compound; symmetry; system; theory; remark; result
Mo2MnFe3; No. 194; -; DFT (r2SCAN); -; "intensity reflection coefficient at 450 nm 61 %; intensity reflection coefficient at 550 nm 61 %; intensity reflection coefficient at 633 nm 63 %; intensity reflection coefficient at 650 nm 63 %"
W2C; Pbcn; (111) surface, ending in W over W, W and 2 C; DFT (r2SCAN); -; surface energy σ 2.82 J m⁻²
Hf5Ge3B; P63/mcm; -; DFT (r2SCAN); -; N(EF) 0.53 per eV per atom
Sr4Nb2O9; No. 176; -; hybrid DFT (HSE06); -; "high-frequency dielectric constant 3.39; refractive index 1.84; birefringence δ 0.106; R (below Eg) 0.088; electronic polarisability 24.9 Å³ per formula unit"
HfTe4; P4/mcc; -; DFT (r2SCAN); -; "fraction of the positive contribution to thermal expansion canceled by modes with negative Grüneisen parameters at 300 K (r2SCAN) 0.00 %; r2SCAN full-QHA average linear CTE at 300 K 12.5 ppm/K; maximum directional CTE α_max (r2SCAN, 300 K) 12.6 ppm/K; lowest principal thermal expansivity at 300 K from r²SCAN 11.6 ppm/K; lowest axial thermal expansion coefficient α_min at 300 K from r²SCAN 11.6 ppm/K"
zinc-blende GaAs; F-43m; Mg on Ga's site next to Mg on Ga's site; DFT (r2SCAN); -; binding energy of the complex for (Mg_Ga–Mg_Ga)′′ from Mg_Ga′ + Mg_Ga′ (energy cost of separating the pair) -0.28 eV
KNaTl2I4; No. 10; -; MACE-MPA-0 (machine-learned potential); -; "GH 6.01 GPa; E_Hill 15.64 GPa; Poisson's ratio (Voigt–Reuss–Hill average) 0.302; speed of sound (longitudinal, polycrystalline) 2.117 km s⁻¹; polycrystalline shear wave velocity 1.128 km s⁻¹; θD^el 107.1 K"
TaCoB2; No. 62; (101)-oriented surface, terminated by 2 Co, with 2 B beneath; DFT (r2SCAN); -; work function 4.41 eV
Sr5CaAl2O8F2; No. 42; point defect Cr_Al, at the allowed chemical potentials that minimize its formation energy; r2SCAN with HSE06 band edges; -; formation energy with the Fermi level at midgap 0.91 eV
Mg2Ni2Ta2O9; No. 165; at 600 kelvin; r2SCAN+U; -; "phonon frequency at which cumulative κ_lat reaches 50% of the total 67 cm^-1; phonon frequency at which cumulative κ_lat reaches 90% of the total 125 cm^-1"
beta-Ga2Se3; No. 9; -; ensemble Monte Carlo (on r2SCAN's valleys corrected by HSE06); -; "electron drift velocity reduction from E_peak to 2E_peak 15 %; maximum electron drift velocity 1.24 10⁷ cm/s; electric field to reach 90% of the maximum electron drift velocity 23 kV/cm; electron drift mobility in the field direction from Monte Carlo simulation 580 cm2/V·s; mean electron energy ⟨E⟩ (F = 100 kV/cm) 0.447 eV; average electron transit velocity for the first 50 nm traveled in a 100 kV/cm field 2.31 10⁷ cm/s"
Sr2Zn(BO3)2; No. 12; -; DFT (r2SCAN); -; "Vzz(Sr) 4.15 ×10²¹ V/m²; Sr-site field-gradient asymmetry parameter 0.24; magnitude of the Sr quadrupole coupling constant 30.6 MHz; position of the highest-frequency peak in the strontium NQR spectrum 5.08 MHz; Vzz(Zn) 6.55 ×10²¹ V/m²; Zn-site field-gradient asymmetry parameter 0.27"
Zr4Ti5N10; No. 12; NSP calculation; DFT (r2SCAN); -; formation energy from the elements -1.85 eV atom⁻¹
Ti6VBi; Amm2; -; DFT (r2SCAN); elastically unstable; "C11 166 GPa; C12 103 GPa; C13 44.5 GPa; C22 137 GPa; C23 84.2 GPa; C33 164 GPa"
KTbS2; No. 166; point defect Tb_K, at the allowed chemical potentials that minimize its formation energy; r2SCAN+rVV10 with HSE06 band edges; further charges may be stable; "E_f(q = +2, EF = E_VBM) -4.27 eV; E_f(q = +1, EF = E_VBM) -1.33 eV; E_f(q = 0, EF = E_VBM) 1.81 eV"
LiCr2AsO6; No. 146; -; r2SCAN+U; -; "electron density-of-states effective mass 2.8 m₀; 300 K effective density of conduction-band states NC 1.1e+20 cm^-3; gap to the next-higher conduction band in the same spin channel 0.35 eV; energy separation to the opposite-spin conduction band minimum 0.45 eV; hole eff. mass 8.2 m₀; valence band DOS mass 13 m₀"
Y11Pt4Zn9; No. 65; -; DFT (r2SCAN); -; mean atomic volume 22.0 Å3/atom
SrGa2B2O7; Cmcm; -; GW (G₀W₀@r2SCAN); -; "computed smallest valence-to-conduction band separation at the same k-point 7.25 eV; Z(VBM) 0.79; renormalisation factor Z at the conduction-band minimum 0.86; computed energy gap including spin-orbit interaction 7.16 eV; computed lowest direct energy gap with spin–orbit effects 7.25 eV"
LaRhPdSn2; No. 129; -; hybrid DFT (HSE06); -; computed E_gap 0.00 eV
Ba2SrMnO6; Fm-3m; -; DFT-PBEsol; -; net magnetization 0.10 μB/atom
CdInSbTe; No. 160; -; r2SCAN+rVV10; -; energy separation between the two highest valence bands 0.00 eV
FeNiIr6; No. 123; -; DFT (r2SCAN); metallic, and in good metals electrons carry most of the heat; "ratio of bulk to shear moduli (K/G) 1.91; longitudinal sound velocity 5.22 km s⁻¹; transverse acoustic velocity 2.90 km s⁻¹; average acoustic velocity 3.23 km s⁻¹; Debye temp. 402 K; minimum lattice contribution to the thermal conductivity 1.1 W/(m K)"
Mn2Fe3In3; No. 71; -; DFT (r2SCAN); -; mean atomic volume 16.2 Å3/atom
Mg2CdZnS4; No. 121; point defect V_Cd×, Cd-rich; DFT (r2SCAN); -; defect formation energy 4.72 eV
F-43m ZnS(110) on Ibam SiS2(110), fit 2; -; -; r2SCAN+rVV10 with HSE06 band edges; -; "valence-band edge of ZnS above that of SiS2 0.226 eV; conduction-band edge of ZnS above that of SiS2 -0.246 eV"
Y3PtN; No. 63; -; DFT (r2SCAN); -; "C44 7.5 GPa; C55 60.3 GPa; C66 46.8 GPa"
Pd3Au2Zn; No. 65; -; DFT (r2SCAN); -; "electron occupation of the 4d subshell per palladium atom 9.5; EF-referenced center of mass of the occupied Pd 4d partial DOS -2.37 eV; electron occupation of the 5d subshell per gold atom 9.7; EF-referenced center of mass of the occupied Au 5d partial DOS -3.93 eV; electron occupation of the 3d subshell per zinc atom 10; EF-referenced center of mass of the occupied Zn 3d partial DOS -7.03 eV"
ScPd5Ga2; No. 139; -; DFT (r2SCAN); -; bulk elastic modulus 161 GPa
cubic Ca3BiN(110)/orthorhombic ScAlN2(110) [wurtzite (10-10)] stack; -; -; r2SCAN+rVV10 with HSE06 band edges; -; "valence-band edge of Ca3BiN above that of ScAlN2 3.32 eV; conduction-band edge of Ca3BiN above that of ScAlN2 -0.179 eV"
CuVO(SeO3)2; P21/c; -; r2SCAN+U; -; net magnetization 0.00 μB/atom
GeAs4S8; No. 216; -; DFT (r2SCAN); -; "NN Ge–S separation 2.22 Å; NN As–S separation 2.43 Å"
Mg6PtIn; No. 166; -; DFT (r2SCAN); -; "Fermi-level DOS projected onto Pt 5d orbitals (per eV per Pt atom) 0.13; Fermi-level DOS projected onto In 5s orbitals (per eV per In atom) 0.070; Fermi-level DOS projected onto In 5p orbitals (per eV per In atom) 0.39"